Ta3ZrGe2 in I4mm
functional: PET-MAD-S 1.6 (machine-learned potential)
wavenumber of the lowest-lying optical phonon at the Brillouin zone centre (negative if imaginary): 84.53 cm⁻¹

ScSe2 in C2/m, electron carriers
functional: r²SCAN+SOC
remark: The undoped crystal's own electrons and holes change the coefficient by 10 μV/K or more up to 10¹⁹ per cm³ at 600 K and up to 10¹⁹ at 900 K, and the second set's often at heavier doping and lower temperature too. Those values hang on the gap, and on giving electrons and holes the same relaxation time. r2SCAN usually makes a gap too narrow. HSE06 gives these bands a gap of 0.87 eV
maximum power factor divided by relaxation time at 300 K: 7.0 ×10¹⁰ W/(m K² s)
maximum power factor divided by relaxation time at 600 K: 20 ×10¹⁰ W/(m K² s)
maximum power factor divided by relaxation time at 900 K: 33 ×10¹⁰ W/(m K² s)